First-principles data

Compound	Symmetry	Method	Remark	Result
intermetallic Li₂PtAl	F4̄3m, No. 216	PBEsol	-	unit cell volume (Z = 4) 215.3 Å³
Bi2AsPSe8	P1	rVV10	-	unit cell volume 343.4 Å³; number of atoms in the cell 12
AgCu₂AsO₄	Pmn2₁, No. 31	PBEsol	-	cell volume V (Z = 2) 196.7 Å³
CaGaGeH	P3m1, No. 156	SevenNet-0+D3(BJ) (machine-learned potential)	-	unit cell volume 68.06 Å³; number of formula units Z 1
niobium molybdenum germanide NbMoGe₄	C2/m, No. 12	GAM	-	unit cell volume 182.5 Å³; number of atoms in the cell 12; volume per atom 15.21 Å³
yttrium molybdenum nitride Y₃MoN₅	Pbcn, No. 60	r2SCAN	-	cell volume V 1095 Å³; number of atoms in the cell 72
intermetallic Nb₃Sc₂Zn	P4/mmm, No. 123	vdW-DF3-opt2	-	unit cell volume 110.2 Å³; number of atoms in the cell 6
intermetallic Pd₃In₇	Im3̄m, No. 229	mBEEF	-	unit-cell volume 847.7 Å³; number of atoms in the cell 40; volume per atom 21.19 Å³
gold antimonide Au₂Sb	Cmcm, No. 63	r2SCAN	-	unit cell volume (Z = 4) 264.2 Å³; volume per atom 22.02 Å³
CsHTe	P2₁/m, No. 11	PBEsol	-	unit cell volume (6 atoms) 225.4 Å³
intermetallic Nb₇Mo	P4/mmm, No. 123	SevenNet-0 (machine-learned potential)	-	unit cell volume 144.0 Å³; number of formula units Z 1; volume per atom 18.00 Å³
Y3FeGe3	C2/m	r2SCAN	-	unit cell volume 591.1 Å³; number of atoms in the cell 28; volume per atom 21.11 Å³
strontium titanium niobium oxide Sr₂TiNbO₆	P4/mmm, No. 123	PBEsol	-	unit-cell volume 123.8 Å³; number of atoms in the cell 10
intermetallic NbCo₂Ru	P4/mmm, No. 123	r2SCAN+rVV10	-	cell volume 50.86 Å³; number of atoms in the cell 4
Mg2Cu	I4/mcm	r2SCAN	-	volume of the unit cell 213.4 Å³; number of atoms in the cell 12
beta-cristobalite-type GeO₂	I4̄2d, No. 122	HSE06	doubtful: two programs disagree under PBEsol	volume of the unit cell 198.7 Å³; number of atoms in the cell 12